Computed values

* NiSi2(001)/Si(001) junction with Co replacing Ni at the interface, 1.69×10¹⁴ per cm²: r2SCAN meta-GGA (remark: an idealized interface; this method failed its lab check) energy relative to the main interface site (as an interstitial, in the interior of Si) 3.08 eV, energy relative to the main interface site (in place of Ni, in the first atomic layer of NiSi2) 0.49 eV, energy relative to the main interface site (in place of Ni, in the third atomic layer of NiSi2) 0.00 eV, energy relative to the main interface site (in place of Ni, in the interior of NiSi2) -0.17 eV
* Zr_Co at the B-type CoSi2(111)/Si(111) interface, 1.95×10¹⁴ per cm²: HSE06 hybrid DFT (remark: another sort of site lies lower; the contact is strongly strained; a lone dopant may differ; an idealized interface; the same calculation in r2SCAN failed its lab check) energy relative to the main interface site (in place of Si, in the first atomic layer of CoSi2) -2.33 eV, energy relative to the main interface site (in place of Co, in the second atomic layer of CoSi2) 0.00 eV, energy relative to the main interface site (in place of Co, in the interior of CoSi2) -0.81 eV